Calculated properties

Q: What does HSE06+BSE give for SrPtWO6 (P312)?
A: The first bright exciton energy EX is 2.621 eV.

Q: What does HSE06+BSE give for SrNiSeO6 (P312, no. 149) (at a pressure of 2 GPa)?
A: The first bright exciton energy EX is 2.255 eV.